First-principles data

1. ordered Y₃SnTe₀.₅Se₁.₅ (C2/m): r2SCAN+rVV10 400–700 nm absorption cross section per volume of a sphere in water in the small-particle limit 18 μm²/μm³, 700–1350 nm absorption cross section per volume of a sphere in water in the small-particle limit 10 μm²/μm³
2. TiMo₂AlC₂ (P6₃/mmc): r2SCAN meta-GGA 400–700 nm absorption cross section per volume of a sphere in water in the small-particle limit 11 μm²/μm³, 700–1350 nm absorption cross section per volume of a sphere in water in the small-particle limit 5.2 μm²/μm³
3. Co₃CdN (Pm3̄m): r2SCAN meta-GGA 400–700 nm absorption cross section per volume of a sphere in water in the small-particle limit 16 μm²/μm³, 700–1350 nm absorption cross section per volume of a sphere in water in the small-particle limit 4.8 μm²/μm³
4. CaScAg₂ (P4/mmm): r2SCAN meta-GGA 400–700 nm absorption cross section per volume of a sphere in water in the small-particle limit 36 μm²/μm³, 700–1350 nm absorption cross section per volume of a sphere in water in the small-particle limit 8.6 μm²/μm³
5. MgAg₂ (Cmcm): r2SCAN meta-GGA 400–700 nm absorption cross section per volume of a sphere in water in the small-particle limit 24 μm²/μm³, 700–1350 nm absorption cross section per volume of a sphere in water in the small-particle limit 0.85 μm²/μm³
6. VNi₄Pt (F4̄3m): r2SCAN meta-GGA 400–700 nm absorption cross section per volume of a sphere in water in the small-particle limit 11 μm²/μm³, 700–1350 nm absorption cross section per volume of a sphere in water in the small-particle limit 2.5 μm²/μm³
7. CoRhIr2 (I4/mmm): r2SCAN meta-GGA 400–700 nm absorption cross section per volume of a sphere in water in the small-particle limit 6.7 μm²/μm³, 700–1350 nm absorption cross section per volume of a sphere in water in the small-particle limit 2.1 μm²/μm³
8. AgCu₂O₄ (I4₁/a): r2SCAN meta-GGA 400–700 nm absorption cross section per volume of a sphere in water in the small-particle limit 17 μm²/μm³, 700–1350 nm absorption cross section per volume of a sphere in water in the small-particle limit 5.0 μm²/μm³
9. Hf₂Mo₃Si (P6₃/mmc): r2SCAN meta-GGA 400–700 nm absorption cross section per volume of a sphere in water in the small-particle limit 10 μm²/μm³, 700–1350 nm absorption cross section per volume of a sphere in water in the small-particle limit 3.8 μm²/μm³
10. MgZnGa₅ (P4/mmm): r2SCAN meta-GGA 400–700 nm absorption cross section per volume of a sphere in water in the small-particle limit 4.5 μm²/μm³, 700–1350 nm absorption cross section per volume of a sphere in water in the small-particle limit 1.6 μm²/μm³
11. La2MgAu4Sn (P-3m1): r2SCAN meta-GGA 400–700 nm absorption cross section per volume of a sphere in water in the small-particle limit 23 μm²/μm³, 700–1350 nm absorption cross section per volume of a sphere in water in the small-particle limit 6.6 μm²/μm³
12. Ca₃PdPt₆B₂ (R3̄m): r2SCAN meta-GGA 400–700 nm absorption cross section per volume of a sphere in water in the small-particle limit 20 μm²/μm³, 700–1350 nm absorption cross section per volume of a sphere in water in the small-particle limit 3.8 μm²/μm³
13. Mg2Au5Ga (Pbam): r2SCAN meta-GGA 400–700 nm absorption cross section per volume of a sphere in water in the small-particle limit 14 μm²/μm³, 700–1350 nm absorption cross section per volume of a sphere in water in the small-particle limit 2.2 μm²/μm³
14. Sc₂Au (P6̄2m): r2SCAN meta-GGA 400–700 nm absorption cross section per volume of a sphere in water in the small-particle limit 18 μm²/μm³, 700–1350 nm absorption cross section per volume of a sphere in water in the small-particle limit 5.6 μm²/μm³
15. LaTi₂Ni₂ (I4/mmm): r2SCAN meta-GGA 400–700 nm absorption cross section per volume of a sphere in water in the small-particle limit 15 μm²/μm³, 700–1350 nm absorption cross section per volume of a sphere in water in the small-particle limit 5.4 μm²/μm³
16. ZrSnSe₄ (Pmn2₁): r2SCAN+rVV10 400–700 nm absorption cross section per volume of a sphere in water in the small-particle limit 10 μm²/μm³, 700–1350 nm absorption cross section per volume of a sphere in water in the small-particle limit 2.8 μm²/μm³
17. Ca₂Au₂Zn₃ (C2/m): r2SCAN meta-GGA 400–700 nm absorption cross section per volume of a sphere in water in the small-particle limit 23 μm²/μm³, 700–1350 nm absorption cross section per volume of a sphere in water in the small-particle limit 3.7 μm²/μm³
18. ScWRu₂ (P4/mmm): r2SCAN meta-GGA 400–700 nm absorption cross section per volume of a sphere in water in the small-particle limit 8.6 μm²/μm³, 700–1350 nm absorption cross section per volume of a sphere in water in the small-particle limit 3.6 μm²/μm³
19. CaAu₄In₂Al (R3̄m): r2SCAN meta-GGA 400–700 nm absorption cross section per volume of a sphere in water in the small-particle limit 12 μm²/μm³, 700–1350 nm absorption cross section per volume of a sphere in water in the small-particle limit 3.6 μm²/μm³
20. Rh₃Pt (C2/m): r2SCAN meta-GGA 400–700 nm absorption cross section per volume of a sphere in water in the small-particle limit 6.7 μm²/μm³, 700–1350 nm absorption cross section per volume of a sphere in water in the small-particle limit 1.4 μm²/μm³
21. Sc₆SiP₂S₃ (C2/m): r2SCAN meta-GGA 400–700 nm absorption cross section per volume of a sphere in water in the small-particle limit 17 μm²/μm³, 700–1350 nm absorption cross section per volume of a sphere in water in the small-particle limit 12 μm²/μm³
22. Pd₂RhTe₆ (C2/m): r2SCAN+rVV10 400–700 nm absorption cross section per volume of a sphere in water in the small-particle limit 16 μm²/μm³, 700–1350 nm absorption cross section per volume of a sphere in water in the small-particle limit 4.7 μm²/μm³
23. La₃IrIn₅ (P6̄2m): r2SCAN meta-GGA 400–700 nm absorption cross section per volume of a sphere in water in the small-particle limit 14 μm²/μm³, 700–1350 nm absorption cross section per volume of a sphere in water in the small-particle limit 4.4 μm²/μm³
24. Ba₂Pd₆SnAs (R3̄m): r2SCAN meta-GGA 400–700 nm absorption cross section per volume of a sphere in water in the small-particle limit 21 μm²/μm³, 700–1350 nm absorption cross section per volume of a sphere in water in the small-particle limit 6.9 μm²/μm³